Calculated properties

HgPb5S3Te3 in P3m1 by r²SCAN → onset of strong absorption (10 per μm) 1.188 eV, reflectance at 589 nm 51.61 %, refractive index at 589 nm 5.079, extinction coefficient at 589 nm 2.243, refractive index at 193 nm 1.222, extinction coefficient at 193 nm 1.556
Sr2SH2 in P-3m1, strained +6.75% in shear between [1-100] and [0001] by HSE → onset of strong absorption (10 per μm) 4.284 eV, reflectance at 589 nm 10.98 %, refractive index at 589 nm 1.991, extinction coefficient at 589 nm 0.000, refractive index at 193 nm 2.387, extinction coefficient at 193 nm 0.869
Pb3MgSe2Te2 in Cmmm by r²SCAN → onset of strong absorption (10 per μm) 1.851 eV, reflectance at 589 nm 49.61 %, refractive index at 589 nm 5.508, extinction coefficient at 589 nm 1.169, refractive index at 193 nm 1.360, extinction coefficient at 193 nm 1.449
LiTlThSe3 in Cmcm by HSE → onset of strong absorption (10 per μm) 3.429 eV, reflectance at 589 nm 22.08 %, refractive index at 589 nm 2.773, extinction coefficient at 589 nm 0.000, refractive index at 193 nm 1.320, extinction coefficient at 193 nm 2.064
Cu2CoI4 in Fmm2 by mBJ → onset of strong absorption (10 per μm) 1.599 eV, reflectance at 589 nm 13.35 %, refractive index at 589 nm 2.038, extinction coefficient at 589 nm 0.422, refractive index at 193 nm 2.598, extinction coefficient at 193 nm 0.977
GaYAg2GeO6 in C2 by HSE → onset of strong absorption (10 per μm) 4.979 eV, reflectance at 589 nm 10.88 %, refractive index at 589 nm 1.985, extinction coefficient at 589 nm 0.000, refractive index at 193 nm 2.127, extinction coefficient at 193 nm 1.071
CaGeC2O6 in R-3 by r²SCAN → onset of strong absorption (10 per μm) 4.041 eV, reflectance at 589 nm 10.61 %, refractive index at 589 nm 1.966, extinction coefficient at 589 nm 0.000, refractive index at 193 nm 1.951, extinction coefficient at 193 nm 0.701
ordered CdS0.75Te0.125Se0.125 in Pm by TASK → onset of strong absorption (10 per μm) 3.841 eV, reflectance at 589 nm 15.41 %, refractive index at 589 nm 2.293, extinction coefficient at 589 nm 0.000, refractive index at 193 nm 2.207, extinction coefficient at 193 nm 1.168